Computed values

[r2SCAN+rVV10] NaAg5Br8 (I-4): E above hull = 30 meV per atom, crystal binding energy relative to isolated atoms = 2.62 eV per atom, total density of states (TDOS) at EF = 0.70 per eV per atom, γ_band = 23.2 mJ/(mol K²), density ρ = 5.72 g/cm³
[PBEsol+DMFT] YRhIn2 (#63): γ = 6.468 mJ/(mol K²)
[r2SCAN] MgCrON (#123): E above hull = 419 meV per atom, crystal binding energy relative to isolated atoms = 4.71 eV per atom, total density of states (TDOS) at EF = 0.21 per eV per atom, γ_band = 1.96 mJ/(mol K²), density ρ = 4.78 g/cm³
[r2SCAN] RhCuIn2 (#123): E above hull = 110 meV per atom, crystal binding energy relative to isolated atoms = 3.75 eV per atom, total density of states (TDOS) at EF = 0.36 per eV per atom, γ_band = 3.36 mJ/(mol K²), density ρ = 9.97 g/cm³
[r2SCAN] Nb2Pd9Au (P4/mmm): E above hull = 6 meV per atom, crystal binding energy relative to isolated atoms = 4.79 eV per atom, total density of states (TDOS) at EF = 0.26 per eV per atom, γ_band = 7.3 mJ/(mol K²), density ρ = 12.05 g/cm³, heat of formation with spin-orbit effects included = -0.361 eV per atom
[r2SCAN] Cu2HgSnSe3S (#8): phonon entropy at 50 K = 59.2 J/(mol K), phonon entropy at 100 K = 136.0 J/(mol K), phonon entropy at 200 K = 249.6 J/(mol K), phonon entropy at 298 K = 323.2 J/(mol K), phonon entropy at 600 K = 459.2 J/(mol K), phonon entropy at 1000 K = 560.8 J/(mol K)
[PBEsol] AlB2 (P6/mmm): softest optical mode frequency at q = 0 (negative if unstable) = 295.4 cm-1, average linear thermal expansion coefficient at room temperature = 9.009 ×10⁻⁶ K⁻¹, CTE perpendicular to c at room temperature = 5.729 ×10⁻⁶ K⁻¹, αc at room temperature = 15.57 ×10⁻⁶ K⁻¹, mode-averaged Grüneisen parameter at room temperature = 1.614, Cp(300 K) = 48.54 J/(mol K) [lab value: heat capacity = 43.64 J/(mol K) (AlB2 type)]
[r2SCAN+rVV10] a-Te-S-Ge (33 at.% S and 32 at.% Ge, balance Te) (remark: a learned potential made the glass): vibrational entropy at room temperature = 4.69 k_B per atom, zero-point energy (ZPE) = 30.8 meV per atom